Calculated properties

* Sr3AlSb3 in Cmce, holes: HSE06 + spin-orbit coupling highest power factor over relaxation time (300 K) 5.2 ×10¹⁰ W/(m K² s), highest power factor over relaxation time (600 K) 13 ×10¹⁰ W/(m K² s), highest power factor over relaxation time (900 K) 19 ×10¹⁰ W/(m K² s)
* Ta2Ni2Ru in P4/mbm: r²SCAN states at the Fermi level 0.60 per eV per atom
* YCoAl5 in P4/mmm: r²SCAN field gradient Vzz (Y) -0.17 ×10²¹ V/m², field gradient's asymmetry (Y) 0.00, field gradient Vzz (Co) 0.39 ×10²¹ V/m², field gradient's asymmetry (Co) 0.00, quadrupole coupling size (Co) 3.97 MHz, highest NQR line (Co) 0.851 MHz
* Sr2Au2Sn3 in Cmcm: r²SCAN formation energy -0.62 eV/atom